DFT (r2SCAN) predicts that Pd6Ge2Si in P-62m, #189 has an interband part of Im ε(ω) at a photon energy of 0.5 eV of 28, an interband part of Im ε(ω) at a photon energy of 0.75 eV of 18, an interband part of Im ε(ω) at a photon energy of 1 eV of 16, an interband part of Im ε(ω) at a photon energy of 1.25 eV of 22, an interband part of Im ε(ω) at a photon energy of 1.5 eV of 22 and an interband part of Im ε(ω) at a photon energy of 2 eV of 21.
DFT (r2SCAN) predicts that Mn5FeCo4 in P4/mmm has an interband part of Im ε(ω) at a photon energy of 0.5 eV of 96, an interband part of Im ε(ω) at a photon energy of 0.75 eV of 56, an interband part of Im ε(ω) at a photon energy of 1 eV of 37, an interband part of Im ε(ω) at a photon energy of 1.25 eV of 26, an interband part of Im ε(ω) at a photon energy of 1.5 eV of 21 and an interband part of Im ε(ω) at a photon energy of 2 eV of 17.